Q: What does r2SCAN meta-GGA give for K₄InBr₅ (I4/m, tetragonal)?
A: The calculated bandgap is 3.29 eV.

Q: What does optB88-vdW give for LiGaSSe (R3m, rhombohedral)?
A: The calculated bandgap is 0.00 eV.

Task: estimate the HSE06 hybrid DFT result for RaCoCl₄ (I4₁/amd, tetragonal).
Answer: calculated bandgap 4.79 eV

Task: estimate the HSE06 hybrid DFT result for RbZnRuBr6 (P312).
Answer: calculated bandgap 1.78 eV

Task: estimate the HSE06 hybrid DFT result for C₁₀H₅Ag₂N₃O₄ (Cc, monoclinic).
Answer: calculated bandgap 3.25 eV

Task: estimate the r2SCAN meta-GGA result for MgPdAu₆ (P6̄m2, hexagonal).
Answer: calculated bandgap 0.00 eV

As measured, unstrained SrTiO3 (perovskite) has a band gap of 3.2 eV (indirect, approximate).
Q: What does HISS give for SrTiO3 (P21/m) (-1.5% uniaxial strain along [001])?
A: The calculated bandgap is 6.65 eV.

Q: What does B1WC give for Cd₃CaO₄ (Cmmm, orthorhombic) (-0.5% biaxial strain parallel to (001))?
A: The calculated bandgap is 1.36 eV.